{"formula": "cubic CaF3Tl", "sg": "Pm-3m, cubic", "xc": "HSE06", "cell volume V [Å³]": 90.10, "number of atoms in the cell": 5, "volume per atom [Å³]": 18.02}